DFT results

At the r²SCAN level, a neutral Ca vacancy in CaAl2O4 [P21/m] shows a change in net magnetic moment per vacancy of 0.00 Bohr magnetons.
At the r²SCAN level, neutral V(Si) in LiSi11BO24 [No. 5] shows a change in net magnetic moment per vacancy of 0.00 Bohr magnetons.